First-principles data

| compound | space group | functional | result |
|---|---|---|---|
| Al$_{28}$C$_{20}$Si | R-3 | r2SCAN | cell volume (hexagonal axes, 147 atoms) 1733 Å³ |
| BiCoRh | I-4m2 | r²SCAN+rVV10 | conventional cell volume (Z = 2) 110.8 Å³ |
| CeIrSn | P-62m | r2SCAN | unit cell volume (Z = 3) 196.7 Å³; volume per atom 21.86 Å³ |
| AlNbPd | P6$_3$/mmc | mBEEF | cell volume 92.53 Å³; number of formula units Z 2; volume per atom 15.42 Å³ |
| GdAlF6 | Fm-3m | PBE | cell volume V (32 atoms) 535.7 Å³; volume per atom 16.74 Å³ |
| RhSSb | Pbca | r2SCAN | volume of the conventional unit cell 454.3 Å³; number of atoms in the cell 24 |
| YCu3P2 | C2/m | PBEsol | cell volume 345.9 Å³; number of formula units Z 4 |
| CuCo2Al3 | P4/mmm | HSE06 | unit cell volume 70.69 Å³; number of formula units Z 1; volume per atom 11.78 Å³ |
| GeMg | Cmcm | r2SCAN | unit cell volume 181.8 Å³; number of atoms in the cell 8 |
| GaNiZr$_2$ | P4/mmm | PBEsol | cell volume 67.71 Å³; number of formula units Z 1; volume per atom 16.93 Å³ |
| Br$_2$Cl$_4$Cs$_2$GeSn | I4/mmm | r2SCAN | cell volume 667.3 Å³; number of formula units Z 2 |
| Si$_8$Ti$_{19}$ | Cmmm | r2SCAN | unit cell volume (Z = 2) 850.5 Å³; volume per atom 15.75 Å³ |
| RuCoNi2Si8 | Cm | SevenNet-0 (machine-learned potential) | unit cell volume (24 atoms) 328.4 Å³ |
| C$_4$NbTa$_4$V | C2/m | PET-OMat-S (machine-learned potential) | cell volume V 250.6 Å³; number of formula units Z 2 |
| H$_2$PPuTc | Cmcm | r2SCAN | unit cell volume 236.0 Å³; number of formula units Z 4 |
| AgLi$_2$Tl | F-43m | r2SCAN | unit cell volume (Z = 4) 290.6 Å³ |
| RhS$_4$V | P2/m | r²SCAN+rVV10 | conventional cell volume 1342 Å³; number of formula units Z 13 |
| CSn$_7$ | P-43m | GFN1-xTB (tight binding) | volume of the conventional unit cell 224.5 Å³; number of atoms in the cell 8; volume per atom 28.07 Å³ |
| Be$_{15}$S$_8$Se$_8$Zn | Fmm2 | r²SCANh | volume of the unit cell (128 atoms) 2051 Å³; volume per atom 16.02 Å³ |
| Co$_4$Ti$_3$ | I4/mmm | EAM (force field) | cell volume V 191.9 Å³; number of atoms in the cell 14 |
| Ga$_3$Zr | Pm-3m | PBEsol | unit cell volume (Z = 1) 67.20 Å³; volume per atom 16.80 Å³ |
| InN$_6$Sc$_5$ | Pmmm | PBEsol | unit-cell volume 136.6 Å³; number of atoms in the cell 12 |
| Bi$_3$OSe$_3$ | P6$_3$/m | r2SCAN | unit cell volume (Z = 2) 399.6 Å³ |
| AlB$_3$N$_4$ | P-43m | HSE06 | cell volume (8 atoms) 55.20 Å³; volume per atom 6.900 Å³ |
| Ge$_4$N$_8$SiZr | R3m | PBEsol | volume of the unit cell (hexagonal axes) 433.8 Å³; number of formula units Z 3 |
| Al$_2$Ga$_2$InN$_6$Sc | Cm | PBEsol | unit-cell volume (24 atoms) 292.0 Å³ |
| AgAl$_4$Ge$_2$Y | R-3m | SevenNet-0 (machine-learned potential) | volume of the conventional unit cell (hexagonal axes, Z = 3) 486.3 Å³ |
| GaCl | Cmcm | r²SCAN+rVV10 | unit cell volume 189.2 Å³; number of atoms in the cell 8; volume per atom 23.65 Å³ |
| CsNaMg2AsP | Imm2 | SCAN+rVV10 | unit cell volume (24 atoms) 661.1 Å³; volume per atom 27.55 Å³ |
| AsCdGe$_2$MgP$_3$ | P1 | PBEsol | unit cell volume 181.2 Å³; number of formula units Z 1 |
| CdIn2SnAs4 | I-42m | PBEsol | unit-cell volume (16 atoms) 449.1 Å³ |
| SrCaIrRh3 | R3m | PET-OMAD-S (machine-learned potential) | cell volume (hexagonal axes, Z = 3) 321.4 Å³; volume per atom 17.86 Å³ |